| compound | symmetry | functional | result |
|---|---|---|---|
| SrPdAu | Imma, No. 74 | r2SCAN meta-GGA | zz component of the Sr electric-field-gradient tensor in its principal axis system 0.33 ×10²¹ V/m²; asymmetry parameter η of the Sr EFG tensor 0.09; Sr quadrupolar coupling constant CQ (absolute value) 2.42 MHz; highest Sr NQR frequency 0.404 MHz; zz component of the Pd electric-field-gradient tensor in its principal axis system -11.0 ×10²¹ V/m²; asymmetry parameter η of the Pd EFG tensor 0.09 |
| Ca2RhB10 | Pbam, No. 55 | r2SCAN meta-GGA | zz component of the Ca electric-field-gradient tensor in its principal axis system 1.33 ×10²¹ V/m²; asymmetry parameter η of the Ca EFG tensor 0.02; Ca quadrupolar coupling constant CQ (absolute value) 1.32 MHz; highest Ca NQR frequency 0.282 MHz; zz component of the Rh electric-field-gradient tensor in its principal axis system -7.03 ×10²¹ V/m²; asymmetry parameter η of the Rh EFG tensor 0.84 |
| La2CuAlS5 | Cmc21, No. 36 | r2SCAN meta-GGA | zz component of the Cu electric-field-gradient tensor in its principal axis system 7.35 ×10²¹ V/m²; asymmetry parameter η of the Cu EFG tensor 0.11; Cu quadrupolar coupling constant CQ (absolute value) 39.1 MHz; highest Cu NQR frequency 19.6 MHz; zz component of the Al electric-field-gradient tensor in its principal axis system -0.63 ×10²¹ V/m²; asymmetry parameter η of the Al EFG tensor 0.86 |
| SrCu5In2 | Immm, No. 71 | r2SCAN meta-GGA | zz component of the Sr electric-field-gradient tensor in its principal axis system 4.72 ×10²¹ V/m²; asymmetry parameter η of the Sr EFG tensor 0.64; Sr quadrupolar coupling constant CQ (absolute value) 34.8 MHz; highest Sr NQR frequency 5.60 MHz; zz component of the In electric-field-gradient tensor in its principal axis system -13.8 ×10²¹ V/m²; asymmetry parameter η of the In EFG tensor 0.07 |
| V5GaC2 | Immm, No. 71 | r2SCAN meta-GGA | zz component of the Ga electric-field-gradient tensor in its principal axis system 7.63 ×10²¹ V/m²; asymmetry parameter η of the Ga EFG tensor 0.01; Ga quadrupolar coupling constant CQ (absolute value) 31.6 MHz; highest Ga NQR frequency 15.8 MHz; zz component of the C electric-field-gradient tensor in its principal axis system -0.07 ×10²¹ V/m²; asymmetry parameter η of the C EFG tensor 0.50 |
| Fe(HF2)F2 | C2/c, No. 15 | r²SCAN+U+rVV10 | zz component of the Fe electric-field-gradient tensor in its principal axis system -1.92 ×10²¹ V/m²; asymmetry parameter η of the Fe EFG tensor 0.39; zz component of the H electric-field-gradient tensor in its principal axis system 0.96 ×10²¹ V/m²; asymmetry parameter η of the H EFG tensor 0.12; H quadrupolar coupling constant CQ (absolute value) 0.066 MHz; highest H NQR frequency 0.052 MHz |
| ScMo2B2 | P4/mbm, No. 127 | r2SCAN meta-GGA | zz component of the Sc electric-field-gradient tensor in its principal axis system 1.82 ×10²¹ V/m²; asymmetry parameter η of the Sc EFG tensor 0.00; Sc quadrupolar coupling constant CQ (absolute value) 9.67 MHz; highest Sc NQR frequency 2.07 MHz; zz component of the Mo electric-field-gradient tensor in its principal axis system 4.04 ×10²¹ V/m²; asymmetry parameter η of the Mo EFG tensor 0.61 |
| Cs2IrI2Br4 | I4/mmm, No. 139 | r²SCAN+rVV10 | zz component of the Cs electric-field-gradient tensor in its principal axis system 0.16 ×10²¹ V/m²; asymmetry parameter η of the Cs EFG tensor 0.00; Cs quadrupolar coupling constant CQ (absolute value) 0.013 MHz; highest Cs NQR frequency 0.003 MHz; zz component of the I electric-field-gradient tensor in its principal axis system 59.6 ×10²¹ V/m²; asymmetry parameter η of the I EFG tensor 0.00 |
| AlMoO4 | Cmmm, No. 65 | r²SCAN+U | zz component of the Al electric-field-gradient tensor in its principal axis system -1.21 ×10²¹ V/m²; asymmetry parameter η of the Al EFG tensor 0.96; Al quadrupolar coupling constant CQ (absolute value) 4.29 MHz; highest Al NQR frequency 1.14 MHz; zz component of the Mo electric-field-gradient tensor in its principal axis system -2.18 ×10²¹ V/m²; asymmetry parameter η of the Mo EFG tensor 0.03 |
| tetragonal zirconium oxide sulfide | P4/nmm, No. 129 | r2SCAN meta-GGA | zz component of the Zr electric-field-gradient tensor in its principal axis system -0.79 ×10²¹ V/m²; asymmetry parameter η of the Zr EFG tensor 0.00; Zr quadrupolar coupling constant CQ (absolute value) 3.35 MHz; highest Zr NQR frequency 1.01 MHz; zz component of the O electric-field-gradient tensor in its principal axis system 2.02 ×10²¹ V/m²; asymmetry parameter η of the O EFG tensor 0.00 |
| ZrTa2Si | Cmcm, No. 63 | r2SCAN meta-GGA | zz component of the Zr electric-field-gradient tensor in its principal axis system -4.48 ×10²¹ V/m²; asymmetry parameter η of the Zr EFG tensor 0.33; Zr quadrupolar coupling constant CQ (absolute value) 19.1 MHz; highest Zr NQR frequency 5.61 MHz; zz component of the Ta electric-field-gradient tensor in its principal axis system 15.9 ×10²¹ V/m²; asymmetry parameter η of the Ta EFG tensor 0.64 |
| Tl4Pu3ZrS8 | R-3m, No. 166 | r²SCAN+rVV10 | zz component of the Zr electric-field-gradient tensor in its principal axis system -0.71 ×10²¹ V/m²; asymmetry parameter η of the Zr EFG tensor 0.00; Zr quadrupolar coupling constant CQ (absolute value) 3.03 MHz; highest Zr NQR frequency 0.910 MHz |
| Gd3InO6 | Cmc21 | r2SCAN meta-GGA | zz component of the In electric-field-gradient tensor in its principal axis system -12.3 ×10²¹ V/m²; asymmetry parameter η of the In EFG tensor 0.19; In quadrupolar coupling constant CQ (absolute value) 230 MHz; highest In NQR frequency 38.3 MHz |
| PdPtAu | C2/m, No. 12 | r2SCAN meta-GGA | zz component of the Pd electric-field-gradient tensor in its principal axis system -1.92 ×10²¹ V/m²; asymmetry parameter η of the Pd EFG tensor 0.41; Pd quadrupolar coupling constant CQ (absolute value) 30.7 MHz; highest Pd NQR frequency 8.92 MHz |
| BiNi2Se3 | P-3m1, No. 164 | r2SCAN meta-GGA | zz component of the Bi electric-field-gradient tensor in its principal axis system 17.5 ×10²¹ V/m²; asymmetry parameter η of the Bi EFG tensor 0.20; Bi quadrupolar coupling constant CQ (absolute value) 178 MHz; highest Bi NQR frequency 29.6 MHz; zz component of the Se electric-field-gradient tensor in its principal axis system -6.12 ×10²¹ V/m²; asymmetry parameter η of the Se EFG tensor 0.40 |
| AcUZrS6 | P-31c, No. 163 | r²SCAN+rVV10 | zz component of the S electric-field-gradient tensor in its principal axis system 1.48 ×10²¹ V/m²; asymmetry parameter η of the S EFG tensor 0.52; S quadrupolar coupling constant CQ (absolute value) 2.49 MHz; highest S NQR frequency 1.30 MHz |
| CoNi9Sb2 | P4/mmm, No. 123 | r2SCAN meta-GGA | zz component of the Co electric-field-gradient tensor in its principal axis system -6.27 ×10²¹ V/m²; asymmetry parameter η of the Co EFG tensor 0.00; Co quadrupolar coupling constant CQ (absolute value) 63.7 MHz; highest Co NQR frequency 13.6 MHz; zz component of the Sb electric-field-gradient tensor in its principal axis system 2.26 ×10²¹ V/m²; asymmetry parameter η of the Sb EFG tensor 0.00 |
| Hf3Ni4Sb4 | I-42m | r2SCAN meta-GGA | zz component of the Ni electric-field-gradient tensor in its principal axis system -2.50 ×10²¹ V/m²; asymmetry parameter η of the Ni EFG tensor 0.09; Ni quadrupolar coupling constant CQ (absolute value) 9.78 MHz; highest Ni NQR frequency 4.89 MHz |
| CuIr2Te4 | Fd-3m, No. 227 | r2SCAN meta-GGA | zz component of the Cu electric-field-gradient tensor in its principal axis system 0.00 ×10²¹ V/m²; zz component of the Te electric-field-gradient tensor in its principal axis system -4.07 ×10²¹ V/m²; asymmetry parameter η of the Te EFG tensor 0.00 |
| NaGaSeS | I212121, No. 24 | r²SCAN+rVV10 | zz component of the Na electric-field-gradient tensor in its principal axis system 1.07 ×10²¹ V/m²; asymmetry parameter η of the Na EFG tensor 0.52; Na quadrupolar coupling constant CQ (absolute value) 2.69 MHz; highest Na NQR frequency 1.41 MHz; zz component of the Ga electric-field-gradient tensor in its principal axis system 3.57 ×10²¹ V/m²; asymmetry parameter η of the Ga EFG tensor 0.51 |
| K4Tl3MnO8 | C2/m | r2SCAN meta-GGA | zz component of the Mn electric-field-gradient tensor in its principal axis system 1.82 ×10²¹ V/m²; asymmetry parameter η of the Mn EFG tensor 0.39; Mn quadrupolar coupling constant CQ (absolute value) 14.5 MHz; highest Mn NQR frequency 4.24 MHz |
| Si2NCl5 | P21/c, No. 14 | r²SCAN+rVV10 | zz component of the N electric-field-gradient tensor in its principal axis system -4.51 ×10²¹ V/m²; asymmetry parameter η of the N EFG tensor 0.07; N quadrupolar coupling constant CQ (absolute value) 2.23 MHz; highest N NQR frequency 1.71 MHz |
| Ho2Cu(SO4)2(TeO3)2 | P-1, No. 2 | r²SCAN+U | zz component of the S electric-field-gradient tensor in its principal axis system -1.75 ×10²¹ V/m²; asymmetry parameter η of the S EFG tensor 0.88; S quadrupolar coupling constant CQ (absolute value) 2.94 MHz; highest S NQR frequency 1.65 MHz |
| Ca3AuZn | C2/m, No. 12 | r2SCAN meta-GGA | zz component of the Zn electric-field-gradient tensor in its principal axis system 4.89 ×10²¹ V/m²; asymmetry parameter η of the Zn EFG tensor 0.10; Zn quadrupolar coupling constant CQ (absolute value) 14.4 MHz; highest Zn NQR frequency 4.32 MHz |
| MgPtCuAu | Pmmm, No. 47 | r2SCAN meta-GGA | zz component of the Mg electric-field-gradient tensor in its principal axis system 0.93 ×10²¹ V/m²; asymmetry parameter η of the Mg EFG tensor 0.36; Mg quadrupolar coupling constant CQ (absolute value) 4.47 MHz; highest Mg NQR frequency 1.31 MHz; zz component of the Cu electric-field-gradient tensor in its principal axis system 2.48 ×10²¹ V/m²; asymmetry parameter η of the Cu EFG tensor 0.85 |
| RuSb2Te | Immm | r²SCAN+rVV10 | zz component of the Ru electric-field-gradient tensor in its principal axis system 8.52 ×10²¹ V/m²; asymmetry parameter η of the Ru EFG tensor 0.32; Ru quadrupolar coupling constant CQ (absolute value) 94.7 MHz; highest Ru NQR frequency 27.9 MHz; zz component of the Te electric-field-gradient tensor in its principal axis system -26.1 ×10²¹ V/m²; asymmetry parameter η of the Te EFG tensor 0.74 |
| La2NiN3 | Immm, No. 71 | r2SCAN meta-GGA | zz component of the La electric-field-gradient tensor in its principal axis system -8.65 ×10²¹ V/m²; asymmetry parameter η of the La EFG tensor 0.57; La quadrupolar coupling constant CQ (absolute value) 43.1 MHz; highest La NQR frequency 8.93 MHz; zz component of the Ni electric-field-gradient tensor in its principal axis system -9.16 ×10²¹ V/m²; asymmetry parameter η of the Ni EFG tensor 0.59 |
| Fr3Rb2Br5 | C2/m, No. 12 | r²SCAN+rVV10 | zz component of the Rb electric-field-gradient tensor in its principal axis system 1.06 ×10²¹ V/m²; asymmetry parameter η of the Rb EFG tensor 0.09; Rb quadrupolar coupling constant CQ (absolute value) 3.43 MHz; highest Rb NQR frequency 1.72 MHz |
| NaAgC2 | P4/mmm, No. 123 | r2SCAN meta-GGA | zz component of the Na electric-field-gradient tensor in its principal axis system 1.97 ×10²¹ V/m²; asymmetry parameter η of the Na EFG tensor 0.00; Na quadrupolar coupling constant CQ (absolute value) 4.95 MHz; highest Na NQR frequency 2.47 MHz; zz component of the Ag electric-field-gradient tensor in its principal axis system -37.1 ×10²¹ V/m²; asymmetry parameter η of the Ag EFG tensor 0.00 |
| K3NaTl4Br8 | R-3m, No. 166 | r²SCAN+rVV10 | zz component of the K electric-field-gradient tensor in its principal axis system 0.33 ×10²¹ V/m²; asymmetry parameter η of the K EFG tensor 0.86; K quadrupolar coupling constant CQ (absolute value) 0.486 MHz; highest K NQR frequency 0.271 MHz; zz component of the Na electric-field-gradient tensor in its principal axis system -0.01 ×10²¹ V/m²; asymmetry parameter η of the Na EFG tensor 0.00 |
| Na2MgB4N4H20 | I41/a, No. 88 | r2SCAN meta-GGA | zz component of the N electric-field-gradient tensor in its principal axis system -6.33 ×10²¹ V/m²; asymmetry parameter η of the N EFG tensor 0.50; N quadrupolar coupling constant CQ (absolute value) 3.13 MHz; highest N NQR frequency 2.73 MHz |
| YSnF7 | P21, No. 4 | r2SCAN meta-GGA | zz component of the Y electric-field-gradient tensor in its principal axis system 4.90 ×10²¹ V/m²; asymmetry parameter η of the Y EFG tensor 0.63; zz component of the Sn electric-field-gradient tensor in its principal axis system -2.47 ×10²¹ V/m²; asymmetry parameter η of the Sn EFG tensor 0.78 |